Computed values

[r2SCAN] W₂Zr [Fd3̄m]: states at Fermi level with spin-orbit coupling = 0.42 per eV per atom, cohesive energy with spin-orbit coupling = 7.05 eV/atom
[r2SCAN] Ga₆PtRuBa₂ [R3̄m]: states at Fermi level with spin-orbit coupling = 0.36 per eV per atom
[r2SCAN] IrZrSi [Pnma]: states at Fermi level with spin-orbit coupling = 0.56 per eV per atom, cohesive energy with spin-orbit coupling = 6.74 eV/atom
[r2SCAN] PtSmGe [Pnma]: states at Fermi level with spin-orbit coupling = 0.48 per eV per atom
[r2SCAN] Ta2GaAl [Cmcm]: states at Fermi level with spin-orbit coupling = 0.39 per eV per atom
[r2SCAN] InRh₄Sb₃ [Pm]: states at Fermi level with spin-orbit coupling = 0.19 per eV per atom
[r2SCAN] MgFeSn4 [I4/mcm]: states at Fermi level with spin-orbit coupling = 0.26 per eV per atom
[r2SCAN] PtCuSe₄ [P2/m]: states at Fermi level with spin-orbit coupling = 0.42 per eV per atom
[r2SCAN] Ga₂ZnIr₂NiZr₃ [Amm2]: states at Fermi level with spin-orbit coupling = 0.57 per eV per atom
[r2SCAN] NiSb2 [Pnnm]: states at Fermi level with spin-orbit coupling = 0.41 per eV per atom
[r2SCAN] Au₄GeBi [F4̄3m]: states at Fermi level with spin-orbit coupling = 0.43 per eV per atom
[r2SCAN] BiPd₃ [Pmmn]: states at Fermi level with spin-orbit coupling = 0.51 per eV per atom